compound & space group & method & result \\
\hline
Sc3Pt4Si4 & Immm & r²SCAN & unit cell volume 355.3 Å³; number of atoms in the cell 22 \\
AlB$_{2}$ & R$\bar{3}$m & r²SCAN & unit cell volume (hexagonal axes) 162.7 Å³; number of formula units Z 6 \\
Ti$_{2}$Mn$_{4}$Al$_{3}$ & P$\bar{3}$m1 & r²SCAN & unit cell volume 128.1 Å³; number of atoms in the cell 9 \\
ZnInGaSe2STe & P1 & WC & unit cell volume (Z = 1) 184.7 Å³ \\